Computed values

## K$_{3}$TeI$_{7}$ (Cm)
r2SCAN+rVV10 results
ΔE$_{f}$: -0.9 eV/atom

## double perovskite ZnSr$_{2}$TeO$_{6}$ (I4/m)
r2SCAN+U results
ΔE$_{f}$: -2.3 eV/atom

## Pt8Ga (I4/mmm)
r²SCAN results
ΔE$_{f}$: -0.2 eV/atom

## Sc$_{3}$Se$_{4}$ (R$\bar{3}$m)
r2SCAN+rVV10 results
ΔE$_{f}$: -1.9 eV/atom

## Co3Pt5 (P4/mmm)
r²SCAN results
ΔE$_{f}$: -0.1 eV/atom

## NiHfAs2 (P4/nmm)
PET-OMat-S (machine-learned potential) results
ΔE$_{f}$: -0.6 eV/atom

## TiTe$_{5}$ (Cmcm)
r2SCAN+rVV10 results
ΔE$_{f}$: -0.4 eV/atom

## Co$_{2}$Sm$_{3}$Ge$_{4}$ (C2/m)
r²SCAN results
ΔE$_{f}$: -0.7 eV/atom

## half-Heusler MgLiP (F$\bar{4}$3m)
rSCAN results
ΔE$_{f}$: -0.9 eV/atom

## Sn$_{25}$Sb$_{2}$S$_{51}$ (P3)
HSE06+D3 results
ΔE$_{f}$: -0.5 eV/atom

## SiBCP (P3m1)
HSE06 results
ΔE$_{f}$: -0.3 eV/atom

## NpAgBr$_{4}$ (P2/m)
r2SCAN+rVV10 results
ΔE$_{f}$: -1.4 eV/atom

## ordered Cs$_{0.5}$K$_{0.5}$NiCl$_{4}$ (R$\bar{3}$)
r2SCAN+U+rVV10 results
ΔE$_{f}$: -1.2 eV/atom

## Au$_{3}$Pd$_{5}$Pt$_{4}$ (Cm)
r²SCAN results
ΔE$_{f}$: 0.0 eV/atom

## AlMgCa$_{3}$ (Cmcm)
r²SCAN results
ΔE$_{f}$: -0.1 eV/atom

## wurtsalt ZrZnN$_{2}$ (P3m1)
r2SCANh results
ΔE$_{f}$: -1.1 eV/atom

## Ge$_{2}$MoS$_{7}$ (P2)
r2SCAN+rVV10 results
ΔE$_{f}$: -0.5 eV/atom

## Ba$_{6}$Te$_{2}$Se$_{3}$S (C2/m)
r2SCAN+rVV10 results
ΔE$_{f}$: -2.3 eV/atom

## Sr4LaMn5O15 (C2/m)
r2SCAN+U results
ΔE$_{f}$: -2.6 eV/atom

## Cs₂NaAsBr₂Cl₄ (I4/mmm, #139)
r2SCAN+D3(BJ) results
remark: doubtful: it includes the strain energy of another functional's geometry
ΔE$_{f}$: -1.7 eV/atom

## NbAu (P4/mmm)
r²SCAN results
ΔE$_{f}$: -0.1 eV/atom

## Ta$_{3}$As$_{5}$ (Cmcm)
optB88-vdW results
ΔE$_{f}$: -0.1 eV/atom

## TiNiRhPd (Pmmm)
r²SCAN results
ΔE$_{f}$: -0.6 eV/atom

## RbCo2CrCl8 (R-3)
r2SCAN+U+rVV10 results
ΔE$_{f}$: -1.3 eV/atom

## Ti$_{2}$BC (Pmmm), no spin
r²SCAN results
ΔE$_{f}$: -0.9 eV/atom

## TiTaWMo (F-43m)
r²SCAN results
ΔE$_{f}$: 0.0 eV/atom

## GaYLaSi (F$\bar{4}$3m)
PBEsol+SOC results
ΔE$_{f}$: -0.5 eV/atom

## TaCu$_{2}$TlTe$_{4}$ (Ama2)
r2SCAN+rVV10 results
ΔE$_{f}$: -0.3 eV/atom

## CsPaCl14 (P1)
r2SCAN+rVV10 results
ΔE$_{f}$: -1.2 eV/atom

## Na4Nd3TmS8 (R-3m)
r²SCAN results
ΔE$_{f}$: -2.1 eV/atom

## PbSnSeTe (Pmc2$_{1}$)
rVV10 results
ΔE$_{f}$: -0.4 eV/atom

## InIrLaCa (Amm2)
BLYP results
ΔE$_{f}$: -0.6 eV/atom